Computed values

* La17Bi6InO36 (P1): r²SCANh unit cell volume 1072 Å³, number of atoms in the cell 60, volume per atom 17.86 Å³
* PtSeS (P3m1): rev-vdW-DF2 unit cell volume 59.70 Å³, number of formula units Z 1, volume per atom 19.90 Å³
* C32H16F12N6O4S8Zn (P-1): r²SCAN+rVV10 unit cell volume 955.1 Å³, number of atoms in the cell 79, volume per atom 12.09 Å³
* MgTiN2 (P63/mmc): r²SCAN unit cell volume (Z = 2) 78.32 Å³, volume per atom 9.790 Å³
* Co2GdGe2 (I4/mmm): r²SCAN unit cell volume 157.2 Å³, number of formula units Z 2
* SnAgF6 (P-1): PET-MAD-S 1.6 (machine-learned potential) unit cell volume (Z = 1) 116.8 Å³
* La2HTe2F (P-6m2): r²SCAN unit cell volume 142.4 Å³, number of formula units Z 1
* BiTeS4 (P1): r²SCAN+rVV10 unit cell volume (Z = 8) 1373 Å³, volume per atom 28.60 Å³
* MoWS8 (P1): vdW-DF-cx unit cell volume (20 atoms) 456.4 Å³
* Ag2Si2O5 (Ccc2): r²SCAN unit cell volume (36 atoms) 522.0 Å³, volume per atom 14.50 Å³
* AcNaS2 (R-3m): r²SCAN+rVV10 unit cell volume (hexagonal axes, Z = 3) 323.4 Å³
* Al2V2NbTa (Imm2): r²SCAN+SOC unit cell volume 185.5 Å³, number of formula units Z 2
* Pt3Zr3Sc2 (P63/mcm): r²SCAN unit cell volume 312.6 Å³, number of formula units Z 2
* W2MoC3 (Cm): GGA-PBEsol unit cell volume (Z = 2) 122.9 Å³, volume per atom 10.24 Å³
* Zn3CdO4 (R3m): HSE06 unit cell volume (hexagonal axes, 24 atoms) 310.2 Å³
* KGaGe (P63/mmc): rSCAN unit cell volume (Z = 2) 167.7 Å³
* Ru2NbTi (R-3m): r²SCAN unit cell volume (hexagonal axes) 362.4 Å³, number of formula units Z 6, volume per atom 15.10 Å³
* AlZnSbS (R3m): GGA-PBEsol unit cell volume (hexagonal axes) 292.2 Å³, number of atoms in the cell 12
* Cd3PbSeTe3 (Pmm2): r²SCAN unit cell volume 291.5 Å³, number of atoms in the cell 8
* RbMnSbO4 (Pnma): PBE+U unit cell volume (Z = 4) 579.6 Å³
* Ni6TiP (P4/mmm): r²SCAN unit cell volume (Z = 1) 86.91 Å³
* Ni2PrSi2 (I4/mmm): GGA-PBE unit cell volume (10 atoms) 156.6 Å³
* NiCoAs (F-43m): GGA-PBEsol unit cell volume 153.4 Å³, number of atoms in the cell 12
* LiKSi2O5 (P21): r²SCAN+rVV10 unit cell volume 230.4 Å³, number of atoms in the cell 18, volume per atom 12.80 Å³